DFT results

The 119Sn Mössbauer spectrum of Sn3Ni12W (space group #123) was studied in DFT (r2SCAN), where its mean isomer shift δ with respect to CaSnO3 or SnO2 equals 1.36 mm/s.

Within DFT (r2SCAN), the 119Sn Mössbauer spectrum of PuSn2 (space group I41/amd) is found to have a mean isomer shift δ with respect to CaSnO3 or SnO2 of 2.25 mm/s.